Task: estimate the optB86b-vdW result for Ca1 Cu5 (space group F-43m).
Answer: volume of the conventional unit cell (24 atoms) 347.0 Å³

Task: estimate the PET-MAD-S 1.6 (machine-learned potential) result for WCrO6 (space group P4212).
Answer: unit cell volume (16 atoms) 214.6 Å³

Task: estimate the PET-OMAD-S (machine-learned potential) result for Ag3 Au2 La4 (space group P-3m1).
Answer: cell volume (9 atoms) 223.3 Å³

Q: What does DFT (r2SCAN) give for Cl2 P1 Sb1 Sr4 (space group P2/m)?
A: The cell volume (8 atoms) is 260.6 Å³.

Q: What does DFT (PBEsol) give for Li2 S3 Si1 (space group Imm2)?
A: The unit cell volume (Z = 2) is 227.5 Å³.

Q: What does r2SCAN+rVV10 give for SrO2 (space group I4/mmm)?
A: The conventional cell volume (6 atoms) is 82.26 Å³.

Task: estimate the DFT (r2SCAN) result for HfPt6Cu (space group P4/mmm).
Answer: unit cell volume (Z = 1) 122.1 Å³ and volume per atom 15.26 Å³

Q: What does DFT (r2SCAN) give for Ca1 Pt2 Zr1 (space group P4/mmm)?
A: The unit cell volume (Z = 1) is 81.36 Å³.

Q: What does r2SCAN+rVV10 give for Au2 Ir1 Se6 W1 (space group P21/m)?
A: The cell volume is 1777 Å³ and the number of formula units Z is 8.

Task: estimate the r2SCAN+U result for Ag3 F14 V2 (space group C2/m).
Answer: cell volume V (38 atoms) 623.2 Å³

Q: What does r2SCAN+D3(BJ) give for Ti2Zn (space group P63/mmc) (remark: doubtful: a missing or small moment may come from starting with too little spin, or none)?
A: The cell volume V (6 atoms) is 93.62 Å³.

Q: What does DFT (r2SCAN) give for Hg1 O5 Zn4 (space group I4/m)?
A: The cell volume V is 214.3 Å³ and the number of atoms in the cell is 20.

Q: What does r2SCAN+U+rVV10 give for Mn2 O4 Pb1 (space group Ama2)?
A: The unit-cell volume (28 atoms) is 345.2 Å³ and the volume per atom is 12.33 Å³.

Task: estimate the DFT (r2SCAN) result for Cl7 Cr1 Li1 Mo1 (space group Pc).
Answer: volume of the conventional unit cell 546.8 Å³, number of formula units Z 2 and volume per atom 27.34 Å³

Q: What does DFT (r2SCAN) give for Au7 Na11 Pt2 (space group Cm)?
A: The unit cell volume is 834.0 Å³ and the number of formula units Z is 2.

Task: estimate the DFT (r2SCAN) result for AgCdAlTe3 (space group C2221).
Answer: unit cell volume 770.9 Å³ and number of formula units Z 4

Task: estimate the MACE-MPA-0 (machine-learned potential) result for Ac4 Br1 Cl1 N2 O2 (space group Cm).
Answer: cell volume 488.1 Å³ and number of formula units Z 2

Q: What does DFT (LDA) give for AlB3P2As2 (space group Cmm2)?
A: The unit cell volume (Z = 2) is 229.8 Å³.

Task: estimate the DFT (r2SCAN) result for NiTi2NbN5 (space group Cm).
Answer: cell volume V 194.9 Å³ and number of atoms in the cell 18

Task: estimate the N12 result for As1 Ir2 Sb1 Se2 (space group P21).
Answer: unit cell volume 221.0 Å³ and number of formula units Z 2

Q: What does DFT (r2SCAN) give for Ge2 Hf1 Nb1 (space group R-3m)?
A: The unit cell volume (hexagonal axes, Z = 3) is 226.4 Å³.

Q: What does DFT (PBE) give for TiAl (space group R-3m)?
A: The conventional cell volume (hexagonal axes) is 100.8 Å³ and the number of formula units Z is 3.

Q: What does DFT (r2SCAN) give for Au1 Cu4 (space group I4/mmm)?
A: The unit cell volume is 127.7 Å³, the number of formula units Z is 2 and the volume per atom is 12.77 Å³.

Q: What does PET-OMat-S (machine-learned potential) give for SrHgSn (space group P63mc)?
A: The unit cell volume is 180.0 Å³ and the number of formula units Z is 2.

Task: estimate the DFT (LDA) result for Sc3InAlN5 (space group I4mm).
Answer: unit-cell volume 215.2 Å³, number of formula units Z 2 and volume per atom 10.76 Å³

Q: What does DFT (LDA) give for InMnVCl6 (space group P312) (remark: doubtful: it relaxed to a cell whose proportions differ from the given one's by over 8%)?
A: The unit cell volume is 206.8 Å³ and the number of atoms in the cell is 9.

Q: What does DFT (r2SCAN) give for Al4 Fe1 Ru3 (space group I4/mmm)?
A: The unit cell volume is 211.0 Å³ and the number of atoms in the cell is 16.

Q: What does DFT (LDA) give for Ba1 Mg1 Se1 Te1 (space group Pm)?
A: The unit cell volume (8 atoms) is 234.6 Å³.

Q: What does DFT (r2SCAN) give for Ag7 Au4 In4 Ni1 (space group P-43m)?
A: The unit cell volume is 287.3 Å³ and the number of formula units Z is 1.

Q: What does DFT (PBEsol) give for As1 Ga2 In1 Sb2 (space group P3m1)?
A: The cell volume V is 171.4 Å³ and the number of atoms in the cell is 6.

Task: estimate the hybrid DFT (HSE06) result for CaTi2In4 (space group I4/mmm).
Answer: volume of the conventional unit cell (14 atoms) 310.0 Å³

Task: estimate the MACE-MPA-0 (machine-learned potential) result for Ba5 Lu4 O10 Sr1 Te2 (space group I4mm).
Answer: unit cell volume 903.5 Å³, number of atoms in the cell 44 and volume per atom 20.54 Å³